## Hf3CoSi3 in C2/m
r2SCAN results
W_adh with Ru(0001) (DFT, r²SCAN): 4.00 J/m2
interface energy γ_int with the (0001) face of ruthenium from r²SCAN: 0.71 J/m2
r2SCAN wetting ratio with Ru(0001): 0.71